* CuAl5 [#123]: PBEsol with the coupling to phonons electronic specific heat coefficient γ 7.63 mJ/(mol K²)